DFT results

| Crystal | Space group | Method | Remark | Result | expt. |
|---|---|---|---|---|---|
| KTeO2F | P2_1/c | r2SCAN meta-GGA | - | E above hull 0.0 meV atom⁻¹; atomisation energy per atom 3.77 eV atom⁻¹; density 3.95 g/cm^3; formation energy E_f calculated with spin–orbit coupling (SOC) -1.818 eV atom⁻¹ | - |
| Pr3OsI3 (praseodymium osmium iodide) | P2_1/m | r2SCAN+rVV10 | 4f levels left out | E above hull 0.0 meV atom⁻¹; density 6.64 g/cm^3; formation energy E_f calculated with spin–orbit coupling (SOC) -1.097 eV atom⁻¹ | - |
| LaAgOS (lanthanum silver oxysulfide) | P4/nmm | r2SCAN meta-GGA | - | E above hull 0.0 meV atom⁻¹; atomisation energy per atom 5.37 eV atom⁻¹; density 6.50 g/cm^3 | density 6.3 g/cm³ (directly measured, not from X-ray cell, measured density) |
| In2NpBr4Cl2 | C2/m | r2SCAN+rVV10 | - | E above hull 118 meV atom⁻¹; atomisation energy per atom 3.48 eV atom⁻¹; density 4.88 g/cm^3; formation energy E_f calculated with spin–orbit coupling (SOC) -1.369 eV atom⁻¹ | - |
| PbVO2(PO4) | P2_1/c | r2SCAN meta-GGA | - | E above hull 0.0 meV atom⁻¹; atomisation energy per atom 5.39 eV atom⁻¹; density 5.49 g/cm^3; formation energy E_f calculated with spin–orbit coupling (SOC) -2.245 eV atom⁻¹ | - |
| Zn2Fe7O12 (zinc iron oxide) | I4_1/amd | r2SCAN+U | - | E above hull 6 meV atom⁻¹; density 5.21 g/cm^3 | - |
| Ba3AlF9 (barium aluminum fluoride) | Pnma | r2SCAN meta-GGA | - | E above hull 8 meV atom⁻¹; atomisation energy per atom 5.48 eV atom⁻¹; density 4.89 g/cm^3 | - |
| Sb3NS3 | P6_3/m | r2SCAN+rVV10 | - | E above hull 103 meV atom⁻¹; atomisation energy per atom 3.33 eV atom⁻¹; density 4.53 g/cm^3; formation energy E_f calculated with spin–orbit coupling (SOC) -0.121 eV atom⁻¹ | - |
| Li2CaP2O7 | R32 | r2SCAN meta-GGA | - | E above hull 58 meV atom⁻¹; atomisation energy per atom 5.35 eV atom⁻¹; density 2.37 g/cm^3 | - |
| RbMgAuS2 (rubidium magnesium gold sulfide) | Cmme | r2SCAN+rVV10 | - | E above hull 15 meV atom⁻¹; atomisation energy per atom 3.70 eV atom⁻¹; density 4.92 g/cm^3; formation energy E_f calculated with spin–orbit coupling (SOC) -1.169 eV atom⁻¹ | - |
| Li4TiTe3O12 | P2 | r2SCAN meta-GGA | - | E above hull 44 meV atom⁻¹; atomisation energy per atom 4.39 eV atom⁻¹; density 4.81 g/cm^3; formation energy E_f calculated with spin–orbit coupling (SOC) -1.788 eV atom⁻¹ | - |
| BaIn2O4 (barium indium oxide) | P2_1/c | r2SCAN meta-GGA | - | E above hull 20 meV atom⁻¹; atomisation energy per atom 4.75 eV atom⁻¹; density 6.91 g/cm^3 | - |
| cordylite-(Ce) NaBaCe2(CO3)4F | - | r2SCAN+U | - | E above hull 0.0 meV atom⁻¹; density 4.50 g/cm^3 | - |
| PbTmCuSe3 | Pnma | r2SCAN meta-GGA | 4f levels left out | E above hull 0.0 meV atom⁻¹; density 7.87 g/cm^3; formation energy E_f calculated with spin–orbit coupling (SOC) -1.146 eV atom⁻¹ | PbTmCuSe3 (orthorhombic): density 7.931 g/cm³ (X-ray) |
| Zn2SnSiAs4 | I-42m | r2SCAN meta-GGA | - | E above hull 15 meV atom⁻¹; atomisation energy per atom 3.05 eV atom⁻¹; density 5.16 g/cm^3; formation energy E_f calculated with spin–orbit coupling (SOC) -0.255 eV atom⁻¹ | - |
| Sr8P5Br | I-4 | r2SCAN+rVV10 | - | E above hull 0.0 meV atom⁻¹; atomisation energy per atom 3.94 eV atom⁻¹; density 3.90 g/cm^3 | - |
| KNa2TlF6 (potassium sodium thallium fluoride) | R3 | r2SCAN meta-GGA | - | E above hull 24 meV atom⁻¹; atomisation energy per atom 3.65 eV atom⁻¹; density 4.24 g/cm^3; formation energy E_f calculated with spin–orbit coupling (SOC) -2.605 eV atom⁻¹ | - |
| AgGaGeTe4 | I-4 | r2SCAN+rVV10 | - | E above hull 0.0 meV atom⁻¹; atomisation energy per atom 3.10 eV atom⁻¹; density 5.86 g/cm^3; formation energy E_f calculated with spin–orbit coupling (SOC) -0.198 eV atom⁻¹ | - |
| Cs3IBr2 | P-3m1 | r2SCAN+rVV10 | - | E above hull 44 meV atom⁻¹; atomisation energy per atom 3.05 eV atom⁻¹; density 3.79 g/cm^3; formation energy E_f calculated with spin–orbit coupling (SOC) -1.924 eV atom⁻¹ | - |
| ordered ZnTe0.5Se0.5 | Cm | r2SCAN+rVV10 | - | E above hull 18 meV atom⁻¹; atomisation energy per atom 2.81 eV atom⁻¹; density 5.57 g/cm^3; formation energy E_f calculated with spin–orbit coupling (SOC) -0.658 eV atom⁻¹ | - |
| TaSbO4 | Pnna | r2SCAN meta-GGA | - | E above hull 0.0 meV atom⁻¹; atomisation energy per atom 6.07 eV atom⁻¹; density 7.42 g/cm^3; formation energy E_f calculated with spin–orbit coupling (SOC) -2.413 eV atom⁻¹ | TaSbO4 (stibiotantalite, Pna21): density 7.53 g/cm³ (calculated from X-ray cell) |
| intermetallic Ba2SrMg2In2 | R-3m | r2SCAN meta-GGA | - | E above hull 44 meV atom⁻¹; atomisation energy per atom 2.37 eV atom⁻¹; density 4.32 g/cm^3 | - |
| SnN2F4 | P-1 | r2SCAN+rVV10 | - | E above hull 73 meV atom⁻¹; atomisation energy per atom 4.22 eV atom⁻¹; density 3.38 g/cm^3; formation energy E_f calculated with spin–orbit coupling (SOC) -1.846 eV atom⁻¹ | - |
| CeFeSb2 (cerium iron antimonide) | C2/m | r2SCAN meta-GGA | - | E above hull 79 meV atom⁻¹; atomisation energy per atom 4.07 eV atom⁻¹; density 7.37 g/cm^3; formation energy E_f calculated with spin–orbit coupling (SOC) -0.639 eV atom⁻¹ | - |